DFT results

* K2AgBi (Cmcm): r²SCAN + spin-orbit coupling (remark: The undoped crystal's own electrons and holes change the coefficient by 10 μV/K or more up to 10¹⁸ per cm³ at 900 K, and the second set's often at heavier doping and lower temperature too. Those values hang on the gap, and on giving electrons and holes the same relaxation time. r2SCAN usually makes a gap too narrow. HSE06 gives these bands a gap of 1.12 eV) undoped conductivity over relaxation time (a, 600 K) 0.00019 ×10¹⁸ per Ω m s, undoped conductivity over relaxation time (a, 900 K) 0.010 ×10¹⁸ per Ω m s, undoped conductivity over relaxation time (b, 600 K) 0.00036 ×10¹⁸ per Ω m s, undoped conductivity over relaxation time (b, 900 K) 0.017 ×10¹⁸ per Ω m s, undoped conductivity over relaxation time (c, 600 K) 0.00043 ×10¹⁸ per Ω m s, undoped conductivity over relaxation time (c, 900 K) 0.025 ×10¹⁸ per Ω m s
* rhombohedral yttrium indium sulfide YInS₂ (R3m): r²SCAN + spin-orbit coupling undoped conductivity over relaxation time (600 K) 0.00013 ×10¹⁸ per Ω m s, undoped conductivity over relaxation time (900 K) 0.0094 ×10¹⁸ per Ω m s
* CdSbS2Br (C2/m): r²SCAN + spin-orbit coupling undoped conductivity over relaxation time (900 K) 0.00019 ×10¹⁸ per Ω m s
* rhombohedral sodium zinc arsenide NaZn₄As₃ (R3̄m): r²SCAN + spin-orbit coupling (remark: The undoped crystal's own electrons and holes change the coefficient by 10 μV/K or more up to 10¹⁹ per cm³ at 600 K and up to 10²⁰ at 900 K, and the second set's often at heavier doping and lower temperature too. Those values, of which some even have their sign reversed, hang on the gap, and on giving electrons and holes the same relaxation time. r2SCAN usually makes a gap too narrow. HSE06 gives these bands a gap of 0.66 eV) undoped conductivity over relaxation time (300 K) 0.0074 ×10¹⁸ per Ω m s, undoped conductivity over relaxation time (600 K) 0.41 ×10¹⁸ per Ω m s, undoped conductivity over relaxation time (900 K) 2.1 ×10¹⁸ per Ω m s
* CdSb-type ZnAs: r²SCAN + spin-orbit coupling (remark: The undoped crystal's own electrons and holes change the coefficient by 10 μV/K or more up to 10¹⁸ per cm³ at 600 K and up to 10¹⁹ at 900 K, and the second set's often at heavier doping and lower temperature too. Those values hang on the gap, and on giving electrons and holes the same relaxation time. r2SCAN usually makes a gap too narrow. HSE06 gives these bands a gap of 0.90 eV) undoped conductivity over relaxation time (a, 300 K) 2.1e-05 ×10¹⁸ per Ω m s, undoped conductivity over relaxation time (a, 600 K) 0.022 ×10¹⁸ per Ω m s, undoped conductivity over relaxation time (a, 900 K) 0.29 ×10¹⁸ per Ω m s, undoped conductivity over relaxation time (b, 300 K) 1.6e-05 ×10¹⁸ per Ω m s, undoped conductivity over relaxation time (b, 600 K) 0.019 ×10¹⁸ per Ω m s, undoped conductivity over relaxation time (b, 900 K) 0.25 ×10¹⁸ per Ω m s
* tetragonal strontium rhodium germanide SrRh₂Ge₂ (I4/mmm): r²SCAN + spin-orbit coupling (remark: The undoped crystal's own electrons and holes change the coefficient by 10 μV/K or more up to 10²¹ per cm³ at 300 K, up to 10²¹ at 600 K and up to 10²¹ at 900 K, and the second set's often at heavier doping and lower temperature too. Those values, of which some even have their sign reversed, hang on the overlap, and on giving electrons and holes the same relaxation time) undoped conductivity over relaxation time (a, 300 K) 260 ×10¹⁸ per Ω m s, undoped conductivity over relaxation time (a, 600 K) 260 ×10¹⁸ per Ω m s, undoped conductivity over relaxation time (a, 900 K) 250 ×10¹⁸ per Ω m s, undoped conductivity over relaxation time (c, 300 K) 490 ×10¹⁸ per Ω m s, undoped conductivity over relaxation time (c, 600 K) 490 ×10¹⁸ per Ω m s, undoped conductivity over relaxation time (c, 900 K) 490 ×10¹⁸ per Ω m s
* NbSeBr3 (P2/c): r²SCAN + spin-orbit coupling (remark: The undoped crystal's own electrons and holes change the coefficient by 10 μV/K or more up to 10¹⁹ per cm³ at 900 K, and the second set's often at heavier doping and lower temperature too. Those values hang on the gap, and on giving electrons and holes the same relaxation time. r2SCAN usually makes a gap too narrow. HSE06 gives these bands a gap of 1.68 eV) undoped conductivity over relaxation time (best conducting, 600 K) 0.00084 ×10¹⁸ per Ω m s, undoped conductivity over relaxation time (best conducting, 900 K) 0.029 ×10¹⁸ per Ω m s, undoped conductivity over relaxation time (second, 600 K) 0.00041 ×10¹⁸ per Ω m s, undoped conductivity over relaxation time (second, 900 K) 0.014 ×10¹⁸ per Ω m s, undoped conductivity over relaxation time (third, 600 K) 0.00015 ×10¹⁸ per Ω m s, undoped conductivity over relaxation time (third, 900 K) 0.0049 ×10¹⁸ per Ω m s
* triclinic BiAgP₂S₆ (P1̄): r²SCAN + spin-orbit coupling (remark: The undoped crystal's own electrons and holes change the coefficient by 10 μV/K or more up to 10¹⁸ per cm³ at 900 K, and the second set's often at heavier doping and lower temperature too. Those values hang on the gap, and on giving electrons and holes the same relaxation time. r2SCAN usually makes a gap too narrow. HSE06 gives these bands a gap of 1.56 eV) undoped conductivity over relaxation time (best conducting, 600 K) 0.00034 ×10¹⁸ per Ω m s, undoped conductivity over relaxation time (best conducting, 900 K) 0.015 ×10¹⁸ per Ω m s, undoped conductivity over relaxation time (second, 600 K) 0.00018 ×10¹⁸ per Ω m s, undoped conductivity over relaxation time (second, 900 K) 0.0080 ×10¹⁸ per Ω m s, undoped conductivity over relaxation time (third, 600 K) 0.00016 ×10¹⁸ per Ω m s, undoped conductivity over relaxation time (third, 900 K) 0.0069 ×10¹⁸ per Ω m s
* Ca3N2 (R-3c): r²SCAN + spin-orbit coupling (remark: The undoped crystal's own electrons and holes change the coefficient by 10 μV/K or more up to 10¹⁸ per cm³ at 900 K, and the second set's often at heavier doping and lower temperature too. Those values hang on the gap, and on giving electrons and holes the same relaxation time. r2SCAN usually makes a gap too narrow. HSE06 gives these bands a gap of 1.72 eV) undoped conductivity over relaxation time (900 K) 0.0098 ×10¹⁸ per Ω m s
* orthorhombic strontium zirconium selenide SrZrSe₃ (Pnma): r²SCAN + spin-orbit coupling (remark: The undoped crystal's own electrons and holes change the coefficient by 10 μV/K or more up to 10¹⁸ per cm³ at 600 K and up to 10¹⁹ at 900 K, and the second set's often at heavier doping and lower temperature too. Those values hang on the gap, and on giving electrons and holes the same relaxation time. r2SCAN usually makes a gap too narrow. HSE06 gives these bands a gap of 0.69 eV) undoped conductivity over relaxation time (a, 300 K) 0.0011 ×10¹⁸ per Ω m s, undoped conductivity over relaxation time (a, 600 K) 0.11 ×10¹⁸ per Ω m s, undoped conductivity over relaxation time (a, 900 K) 0.63 ×10¹⁸ per Ω m s, undoped conductivity over relaxation time (b, 300 K) 0.0014 ×10¹⁸ per Ω m s, undoped conductivity over relaxation time (b, 600 K) 0.14 ×10¹⁸ per Ω m s, undoped conductivity over relaxation time (b, 900 K) 0.88 ×10¹⁸ per Ω m s
* rhombohedral As₂Te₃: r²SCAN + spin-orbit coupling (remark: The undoped crystal's own electrons and holes change the coefficient by 10 μV/K or more up to 10¹⁸ per cm³ at 300 K, up to 10¹⁹ at 600 K and up to 10²⁰ at 900 K, and the second set's often at heavier doping and lower temperature too. Those values, of which some even have their sign reversed, hang on the gap, and on giving electrons and holes the same relaxation time. r2SCAN usually makes a gap too narrow. HSE06 gives these bands a gap of 0.38 eV) undoped conductivity over relaxation time (300 K) 0.059 ×10¹⁸ per Ω m s, undoped conductivity over relaxation time (600 K) 1.4 ×10¹⁸ per Ω m s, undoped conductivity over relaxation time (900 K) 5.3 ×10¹⁸ per Ω m s
* monoclinic bismuth telluride Bi₂Te₃ (C2/m): r²SCAN + spin-orbit coupling (remark: The undoped crystal's own electrons and holes change the coefficient by 10 μV/K or more up to 10¹⁹ per cm³ at 300 K, up to 10²⁰ at 600 K and up to 10²⁰ at 900 K, and the second set's often at heavier doping and lower temperature too. Those values, of which some even have their sign reversed, hang on the gap, and on giving electrons and holes the same relaxation time. r2SCAN usually makes a gap too narrow. HSE06 gives these bands a gap of 0.13 eV) undoped conductivity over relaxation time (best conducting, 300 K) 1.4 ×10¹⁸ per Ω m s, undoped conductivity over relaxation time (best conducting, 600 K) 6.0 ×10¹⁸ per Ω m s, undoped conductivity over relaxation time (best conducting, 900 K) 12 ×10¹⁸ per Ω m s, undoped conductivity over relaxation time (second, 300 K) 1.1 ×10¹⁸ per Ω m s, undoped conductivity over relaxation time (second, 600 K) 5.0 ×10¹⁸ per Ω m s, undoped conductivity over relaxation time (second, 900 K) 10 ×10¹⁸ per Ω m s
* monoclinic yttrium scandium indium selenide YSc₂In₃Se₆ (C2/m): r²SCAN + spin-orbit coupling (remark: The undoped crystal's own electrons and holes change the coefficient by 10 μV/K or more up to 10¹⁸ per cm³ at 600 K and up to 10¹⁹ at 900 K, and the second set's often at heavier doping and lower temperature too. Those values hang on the gap, and on giving electrons and holes the same relaxation time. r2SCAN usually makes a gap too narrow) undoped conductivity over relaxation time (best conducting, 300 K) 0.00075 ×10¹⁸ per Ω m s, undoped conductivity over relaxation time (best conducting, 600 K) 0.18 ×10¹⁸ per Ω m s, undoped conductivity over relaxation time (best conducting, 900 K) 1.3 ×10¹⁸ per Ω m s, undoped conductivity over relaxation time (second, 300 K) 0.00034 ×10¹⁸ per Ω m s, undoped conductivity over relaxation time (second, 600 K) 0.081 ×10¹⁸ per Ω m s, undoped conductivity over relaxation time (second, 900 K) 0.60 ×10¹⁸ per Ω m s
* orthorhombic cesium telluride Cs₂Te₂ (Pbam): r²SCAN + spin-orbit coupling (remark: The undoped crystal's own electrons and holes change the coefficient by 10 μV/K or more up to 10¹⁸ per cm³ at 900 K, and the second set's often at heavier doping and lower temperature too. Those values hang on the gap, and on giving electrons and holes the same relaxation time. r2SCAN usually makes a gap too narrow. HSE06 gives these bands a gap of 1.74 eV) undoped conductivity over relaxation time (a, 600 K) 2.2e-05 ×10¹⁸ per Ω m s, undoped conductivity over relaxation time (a, 900 K) 0.0024 ×10¹⁸ per Ω m s, undoped conductivity over relaxation time (b, 600 K) 2.2e-05 ×10¹⁸ per Ω m s, undoped conductivity over relaxation time (b, 900 K) 0.0026 ×10¹⁸ per Ω m s, undoped conductivity over relaxation time (c, 600 K) 5.1e-05 ×10¹⁸ per Ω m s, undoped conductivity over relaxation time (c, 900 K) 0.0051 ×10¹⁸ per Ω m s
* SnNb3S6 (P6322): HSE06 + spin-orbit coupling undoped conductivity over relaxation time (a, 300 K) 180 ×10¹⁸ per Ω m s, undoped conductivity over relaxation time (a, 600 K) 180 ×10¹⁸ per Ω m s, undoped conductivity over relaxation time (a, 900 K) 170 ×10¹⁸ per Ω m s, undoped conductivity over relaxation time (c, 300 K) 8.2 ×10¹⁸ per Ω m s, undoped conductivity over relaxation time (c, 600 K) 8.0 ×10¹⁸ per Ω m s, undoped conductivity over relaxation time (c, 900 K) 7.9 ×10¹⁸ per Ω m s
* orthorhombic Ba₅As₂O₂ (Ima2): r²SCAN + spin-orbit coupling undoped conductivity over relaxation time (a, 900 K) 0.0017 ×10¹⁸ per Ω m s, undoped conductivity over relaxation time (b, 900 K) 0.0011 ×10¹⁸ per Ω m s, undoped conductivity over relaxation time (c, 900 K) 0.0014 ×10¹⁸ per Ω m s
* monoclinic UCs₂O₂Br₄ (P2₁/c): r²SCAN + spin-orbit coupling (remark: The holes are so heavy that they may hop rather than move in bands, which the calculation assumes) undoped conductivity over relaxation time (second, 900 K) 1.1e-05 ×10¹⁸ per Ω m s, undoped conductivity over relaxation time (third, 900 K) 8e-06 ×10¹⁸ per Ω m s
* K3BaCu7S6 (C2/m): r²SCAN + spin-orbit coupling (remark: The undoped crystal's own electrons and holes change the coefficient by 10 μV/K or more up to 10¹⁸ per cm³ at 300 K, up to 10¹⁹ at 600 K and up to 10²⁰ at 900 K, and the second set's often at heavier doping and lower temperature too. Those values, of which some even have their sign reversed, hang on the gap, and on giving electrons and holes the same relaxation time. r2SCAN usually makes a gap too narrow. HSE06 gives these bands a gap of 1.12 eV) undoped conductivity over relaxation time (third, 300 K) 0.00061 ×10¹⁸ per Ω m s, undoped conductivity over relaxation time (third, 600 K) 0.029 ×10¹⁸ per Ω m s, undoped conductivity over relaxation time (third, 900 K) 0.13 ×10¹⁸ per Ω m s
* rhombohedral zirconium aluminum carbide Zr₂Al₄C₅ (R3̄m): HSE06 + spin-orbit coupling undoped conductivity over relaxation time (300 K) 83 ×10¹⁸ per Ω m s, undoped conductivity over relaxation time (600 K) 84 ×10¹⁸ per Ω m s, undoped conductivity over relaxation time (900 K) 87 ×10¹⁸ per Ω m s
* tetragonal sodium aluminum silicide NaAlSi (P4/nmm): r²SCAN + spin-orbit coupling (remark: The undoped crystal's own electrons and holes change the coefficient by 10 μV/K or more up to 10²¹ per cm³ at 300 K, up to 10²¹ at 600 K and up to 10²¹ at 900 K, and the second set's often at heavier doping and lower temperature too. Those values hang on the overlap, and on giving electrons and holes the same relaxation time. r2SCAN can close a real gap. HSE06 gives these bands no gap) undoped conductivity over relaxation time (300 K) 52 ×10¹⁸ per Ω m s, undoped conductivity over relaxation time (600 K) 56 ×10¹⁸ per Ω m s, undoped conductivity over relaxation time (900 K) 61 ×10¹⁸ per Ω m s
* orthorhombic barium magnesium germanide Ba₃MgGe₂ (Ibam): r²SCAN + spin-orbit coupling (remark: The undoped crystal's own electrons and holes change the coefficient by 10 μV/K or more up to 10¹⁹ per cm³ at 600 K and up to 10²⁰ at 900 K, and the second set's often at heavier doping and lower temperature too. Those values, of which some even have their sign reversed, hang on the gap, and on giving electrons and holes the same relaxation time. r2SCAN usually makes a gap too narrow. HSE06 gives these bands a gap of 0.46 eV) undoped conductivity over relaxation time (300 K) 0.0066 ×10¹⁸ per Ω m s, undoped conductivity over relaxation time (600 K) 0.33 ×10¹⁸ per Ω m s, undoped conductivity over relaxation time (900 K) 1.5 ×10¹⁸ per Ω m s
* triclinic indium selenide InSe₃ (P1): HSE06 + spin-orbit coupling undoped conductivity over relaxation time (best conducting, 900 K) 0.0028 ×10¹⁸ per Ω m s, undoped conductivity over relaxation time (second, 900 K) 0.0016 ×10¹⁸ per Ω m s, undoped conductivity over relaxation time (third, 900 K) 0.00094 ×10¹⁸ per Ω m s
* hexagonal calcium palladium telluride CaPdTe (P6₃/mmc): HSE06 + spin-orbit coupling undoped conductivity over relaxation time (a, 300 K) 0.051 ×10¹⁸ per Ω m s, undoped conductivity over relaxation time (a, 600 K) 0.52 ×10¹⁸ per Ω m s, undoped conductivity over relaxation time (a, 900 K) 1.6 ×10¹⁸ per Ω m s, undoped conductivity over relaxation time (c, 300 K) 0.0058 ×10¹⁸ per Ω m s, undoped conductivity over relaxation time (c, 600 K) 0.069 ×10¹⁸ per Ω m s, undoped conductivity over relaxation time (c, 900 K) 0.29 ×10¹⁸ per Ω m s
* AgZnGaS3 (Cm): r²SCAN + spin-orbit coupling undoped conductivity over relaxation time (best conducting, 900 K) 0.0044 ×10¹⁸ per Ω m s, undoped conductivity over relaxation time (second, 900 K) 0.0026 ×10¹⁸ per Ω m s, undoped conductivity over relaxation time (third, 900 K) 0.0023 ×10¹⁸ per Ω m s
* monoclinic SnCdAg₂Se₃S (Cm): r²SCAN + spin-orbit coupling (remark: The undoped crystal's own electrons and holes change the coefficient by 10 μV/K or more up to 10¹⁹ per cm³ at 600 K and up to 10²⁰ at 900 K, and the second set's often at heavier doping and lower temperature too. Those values, of which some even have their sign reversed, hang on the gap, and on giving electrons and holes the same relaxation time. r2SCAN usually makes a gap too narrow. HSE06 gives these bands a gap of 0.81 eV) undoped conductivity over relaxation time (best conducting, 300 K) 0.011 ×10¹⁸ per Ω m s, undoped conductivity over relaxation time (best conducting, 600 K) 0.33 ×10¹⁸ per Ω m s, undoped conductivity over relaxation time (best conducting, 900 K) 1.3 ×10¹⁸ per Ω m s, undoped conductivity over relaxation time (second, 300 K) 0.0080 ×10¹⁸ per Ω m s, undoped conductivity over relaxation time (second, 600 K) 0.28 ×10¹⁸ per Ω m s, undoped conductivity over relaxation time (second, 900 K) 1.1 ×10¹⁸ per Ω m s
* CuSi2P3 (Cc): HSE06 + spin-orbit coupling undoped conductivity over relaxation time (600 K) 0.00073 ×10¹⁸ per Ω m s, undoped conductivity over relaxation time (900 K) 0.033 ×10¹⁸ per Ω m s
* orthorhombic barium phosphide Ba₃P₄ (Fdd2): HSE06 + spin-orbit coupling undoped conductivity over relaxation time (a, 600 K) 0.00013 ×10¹⁸ per Ω m s, undoped conductivity over relaxation time (a, 900 K) 0.0085 ×10¹⁸ per Ω m s, undoped conductivity over relaxation time (b, 600 K) 0.00012 ×10¹⁸ per Ω m s, undoped conductivity over relaxation time (b, 900 K) 0.0093 ×10¹⁸ per Ω m s, undoped conductivity over relaxation time (c, 600 K) 0.00010 ×10¹⁸ per Ω m s, undoped conductivity over relaxation time (c, 900 K) 0.0081 ×10¹⁸ per Ω m s
* monoclinic mercury cadmium telluride Hg₂CdTe₃ (Cc): HSE06 + spin-orbit coupling undoped conductivity over relaxation time (third, 300 K) 0.030 ×10¹⁸ per Ω m s, undoped conductivity over relaxation time (third, 600 K) 0.35 ×10¹⁸ per Ω m s, undoped conductivity over relaxation time (third, 900 K) 0.97 ×10¹⁸ per Ω m s
* ZnWN2 (P63mc): r²SCAN + spin-orbit coupling (remark: The undoped crystal's own electrons and holes change the coefficient by 10 μV/K or more up to 10¹⁹ per cm³ at 300 K, up to 10²⁰ at 600 K and up to 10²⁰ at 900 K, and the second set's often at heavier doping and lower temperature too. Those values, of which some even have their sign reversed, hang on the overlap, and on giving electrons and holes the same relaxation time. r2SCAN can close a real gap. HSE06 gives these bands a gap of 0.35 eV) undoped conductivity over relaxation time (a, 300 K) 2.6 ×10¹⁸ per Ω m s, undoped conductivity over relaxation time (a, 600 K) 5.2 ×10¹⁸ per Ω m s, undoped conductivity over relaxation time (a, 900 K) 8.6 ×10¹⁸ per Ω m s, undoped conductivity over relaxation time (c, 300 K) 4.7 ×10¹⁸ per Ω m s, undoped conductivity over relaxation time (c, 600 K) 9.1 ×10¹⁸ per Ω m s, undoped conductivity over relaxation time (c, 900 K) 15 ×10¹⁸ per Ω m s
* tetragonal barium magnesium bismuth fluoride BaMgBiF (P4/nmm): r²SCAN + spin-orbit coupling (remark: The undoped crystal's own electrons and holes change the coefficient by 10 μV/K or more up to 10¹⁸ per cm³ at 900 K, and the second set's often at heavier doping and lower temperature too. Those values hang on the gap, and on giving electrons and holes the same relaxation time. r2SCAN usually makes a gap too narrow. HSE06 gives these bands a gap of 0.90 eV) undoped conductivity over relaxation time (600 K) 0.0016 ×10¹⁸ per Ω m s, undoped conductivity over relaxation time (900 K) 0.038 ×10¹⁸ per Ω m s
* tetragonal platinum gallium phosphide Pt₅GaP (P4/mmm): r²SCAN + spin-orbit coupling (remark: The undoped crystal's own electrons and holes change the coefficient by 10 μV/K or more up to 10²⁰ per cm³ at 300 K, up to 10²¹ at 600 K and up to 10²¹ at 900 K, and the second set's often at heavier doping and lower temperature too. Those values, of which some even have their sign reversed, hang on the overlap, and on giving electrons and holes the same relaxation time. r2SCAN can close a real gap. HSE06 gives these bands no gap) undoped conductivity over relaxation time (300 K) 150 ×10¹⁸ per Ω m s, undoped conductivity over relaxation time (600 K) 160 ×10¹⁸ per Ω m s, undoped conductivity over relaxation time (900 K) 160 ×10¹⁸ per Ω m s
* monoclinic calcium vanadium nitride Ca₂VN₃ (C2/c): r²SCAN + spin-orbit coupling undoped conductivity over relaxation time (900 K) 5.1e-05 ×10¹⁸ per Ω m s